Na4InBr5 (001) (I4/m, No. 87), slab thickness = 12.2 Å; N12; calculated smallest valence-to-conduction band gap at the same k-point: 3.474 eV